Ti$_5$B$_4$N$_3$ in P$\bar{3}$m1 / PBE / unit-cell volume 109.0 Å³ / number of formula units Z 1
NiRhSb2Te2 in P21 / r²SCAN / unit-cell volume 262.7 Å³ / number of formula units Z 2
HfPt$_2$Au in Pmmn / r²SCAN / unit-cell volume 133.8 Å³ / number of formula units Z 2 / volume per atom 16.72 Å³
Sc$_2$NiAlO$_6$ in R3 / r²SCAN / unit-cell volume (hexagonal axes) 301.0 Å³ / number of formula units Z 3
ZrIrCuAl in P$\bar{4}$3m / PBEsol / unit-cell volume 246.9 Å³ / number of formula units Z 4 / volume per atom 15.43 Å³
FrRb$_2$Ag$_3$Bi$_2$ in R$\bar{3}$m / MS2 / unit-cell volume (hexagonal axes) 859.4 Å³ / number of formula units Z 3
Ga$_4$PN$_3$ in P$\bar{4}$3m / LDA / unit-cell volume (Z = 1) 104.0 Å³
Ta$_2$SiGe in P2/m / r²SCAN+SOC / unit-cell volume 64.51 Å³ / number of formula units Z 1
FeNi$_3$B$_4$ in Pm / MACE-MPA-0 (machine-learned potential) / unit-cell volume (Z = 1) 63.22 Å³
MnAl$_2$Si in P6$_3$/mmc / PBEsol / unit-cell volume (8 atoms) 108.3 Å³
Ga$_4$As$_3$Bi in P$\bar{4}$3m / HSE06 / unit-cell volume 198.6 Å³ / number of atoms in the cell 8
RbLa$_2$Cl$_8$ in Cmmm / r²SCAN+rVV10 / unit-cell volume 645.9 Å³ / number of atoms in the cell 22 / volume per atom 29.36 Å³
La$_3$B$_2$N$_4$ in Immm / PBE / unit-cell volume 257.6 Å³ / number of formula units Z 2
CsCNS in Pnma / PBEsol / unit-cell volume (Z = 4) 409.8 Å³
CsSn2I5 in Cmmm / r²SCAN+rVV10 / unit-cell volume (16 atoms) 707.2 Å³
RbO in Immm / vdW-DF2 / unit-cell volume 189.9 Å³ / number of atoms in the cell 8